Simulation summary

Calculations on Al1 Ga5 N5 P1 in P3m1, no. 156 with PET-OMAD-S (machine-learned potential) yield a unit cell volume (Z = 1) of 149.2 Å³.